Calculated properties

## hexagonal Ti₃PbC₂ (P6₃/mmc)
r²SCAN results
volume of the unit cell (12 atoms): 164.3 Å³

## orthorhombic MoCo₅Pt₆ (Immm)
EAM (force field) results
volume of the unit cell: 319.4 Å³
number of atoms in the cell: 24
volume per atom: 13.31 Å³

## tetragonal Ba₂CaAu₄Ga₃ (P-4m2)
r²SCAN results
volume of the unit cell: 245.7 Å³
number of formula units Z: 1

## trigonal LuCuS₂ (P3m1)
r²SCAN results
volume of the unit cell: 77.48 Å³
number of atoms in the cell: 4

## rhombohedral Ga₂AsBi (R3m)
r²SCAN results
volume of the unit cell (hexagonal axes, Z = 3): 327.0 Å³

## monoclinic HfSnO₄ (P2₁/c)
SevenNet-l3i5 (machine-learned potential) results
volume of the unit cell: 152.2 Å³
number of formula units Z: 2
volume per atom: 12.68 Å³

## orthorhombic HfGeSi (Cmcm)
r²SCAN results
volume of the unit cell (Z = 4): 204.0 Å³
volume per atom: 17.00 Å³

## rhombohedral InAl₃SbAs₃ (R3m)
r²SCAN results
volume of the unit cell (hexagonal axes, 24 atoms): 617.3 Å³
volume per atom: 25.72 Å³

## trigonal Pb₃S₂Se (P31m)
GGA-PBEsol results
volume of the unit cell (Z = 2): 391.0 Å³

## PdSn2 (Pa-3)
r²SCAN results
volume of the unit cell (Z = 4): 281.2 Å³

## PtGeS (Pca21)
r2SCAN+D4 results
volume of the unit cell: 203.4 Å³
number of formula units Z: 4

## triclinic LiSrAl₃N₄ (P-1)
LDA results
volume of the unit cell: 399.6 Å³
number of formula units Z: 4

## ferroelectric LiTaO₃
SevenNet-l3i5 (machine-learned potential) results
volume of the unit cell (hexagonal axes, Z = 6): 327.4 Å³
volume per atom: 10.91 Å³

## monoclinic Y₂Co₂Si₂C (C2/m)
r²SCAN results
volume of the unit cell (14 atoms): 213.9 Å³

## tetragonal RuIn₃ (P4₂/mnm)
revPBE results
volume of the unit cell (Z = 4): 377.3 Å³

## monoclinic Cd₄TeSeS₂ (Cm)
SevenNet-l3i5 (machine-learned potential) results
volume of the unit cell (16 atoms): 471.5 Å³
volume per atom: 29.47 Å³